Simulation summary

## Mn2GeN4 (space group Fd-3m)
r2SCAN meta-GGA results
unit-cell volume (Z = 8): 535.9 Å³

## HgTeO3 (mercuric tellurite) (space group Pnma)
r2SCAN meta-GGA results
unit cell volume (20 atoms): 322.0 Å³

## Na2TlAs5S9 (space group P1)
r²SCAN+rVV10 results
cell volume: 417.4 Å³
number of atoms in the cell: 17
volume per atom: 24.55 Å³

## Fe2Co3Ga (space group C2/m)
DFT (PBEsol) results
unit cell volume: 133.8 Å³
number of atoms in the cell: 12
volume per atom: 11.15 Å³

## Ba2LaRuS2O4 (space group I4/mmm)
DFT (PBEsol) results
remark: not the ground state
cell volume V (Z = 2): 378.6 Å³

## CrB-type YSi (space group Cmcm)
vdW-DF3-opt2 results
conventional cell volume: 170.9 Å³
number of atoms in the cell: 8

## Ga2S2Te (space group I41md)
SevenNet-0 (machine-learned potential) results
cell volume (Z = 4): 542.3 Å³

## AsNi2GaO6 (space group R3)
DFT (PBEsol) results
cell volume (hexagonal axes): 285.6 Å³
number of atoms in the cell: 30
volume per atom: 9.520 Å³

## BaSe2S (space group P-42_1m)
HSE06 hybrid DFT results
unit cell volume (Z = 2): 225.0 Å³

## Ba4PtP (space group P2/m)
r²SCAN+rVV10 results
unit cell volume: 284.7 Å³
number of atoms in the cell: 6

## Ag2CdSnS2Se2 (space group C2)
PET-OMat-S (machine-learned potential) results
volume of the conventional unit cell (Z = 2): 431.2 Å³

## Lu2Se3 (lutetium sesquiselenide) (space group Fddd)
r2SCAN meta-GGA results
cell volume (80 atoms): 2164 Å³

## Ba2La2Cu2Ti2O11 (space group P4/mmm)
r²SCAN+U results
unit cell volume (Z = 1): 246.0 Å³

## B33 ZrPd
LAK results
unit cell volume: 159.5 Å³
number of atoms in the cell: 8

## CaBi2O4 (space group C2/m)
r2SCAN meta-GGA results
unit-cell volume (14 atoms): 242.5 Å³

## CuPt (space group P4/mmm)
DFT-LDA results
unit cell volume (2 atoms): 25.78 Å³

## LaDyAl2O6 (space group R32)
r2SCAN meta-GGA results
volume of the unit cell (hexagonal axes): 315.3 Å³
number of atoms in the cell: 30
volume per atom: 10.51 Å³

## La4InTe2Se (space group P2/m)
r²SCAN+rVV10 results
volume of the unit cell: 262.8 Å³
number of formula units Z: 1
volume per atom: 32.85 Å³

## PbMnO3 (space group P63/mmc)
DFT (PBE) results
volume of the conventional unit cell (20 atoms): 244.8 Å³

## europium iron garnet (EuIG)
r²SCAN+U results
volume of the unit cell (Z = 8): 1962 Å³

## ordered Hg0.5Zn0.5Te (space group R3m)
PBE+D3(BJ) results
conventional cell volume (hexagonal axes): 383.2 Å³
number of atoms in the cell: 12

## In8Al2P8BiSb (space group Pm)
DFT (PBEsol) results
unit cell volume: 527.9 Å³
number of formula units Z: 1
volume per atom: 26.39 Å³

## NbPt3S6Se2 (space group P2/m)
PBE+D3(BJ) results
conventional cell volume: 225.1 Å³
number of atoms in the cell: 12
volume per atom: 18.75 Å³

## GaAlP2 (space group P-4m2)
SevenNet-0 (machine-learned potential) results
unit cell volume: 83.54 Å³
number of formula units Z: 1

## Ca2RuCu3Ge4 (space group P-4m2)
r2SCAN meta-GGA results
volume of the conventional unit cell: 173.1 Å³
number of atoms in the cell: 10

## CsKBrI (space group R3m)
r2SCAN meta-GGA results
conventional cell volume (hexagonal axes): 558.6 Å³
number of formula units Z: 3

## CdAuSn (space group F-43m)
MS-PBEl results
unit cell volume: 278.8 Å³
number of formula units Z: 4

## LuCoC2 (space group Amm2)
N12 results
conventional cell volume (Z = 2): 88.24 Å³
volume per atom: 11.03 Å³

## C15 LaNi2 (space group Fd-3m)
DFT (PBEsol) results
volume of the unit cell: 378.5 Å³
number of formula units Z: 8

## YAlN2 (space group R-3m)
DFT (PBEsol) results
unit cell volume (hexagonal axes): 135.6 Å³
number of formula units Z: 3

## LaCo4Ga (space group Cmmm)
SevenNet-l3i5 (machine-learned potential) results
remark: doubtful: it relaxed to a cell whose proportions differ from the given one's by over 8%
volume of the conventional unit cell (12 atoms): 178.4 Å³

## Ni5Ge3 (space group P-62m)
r2SCAN meta-GGA results
unit cell volume (Z = 2): 196.3 Å³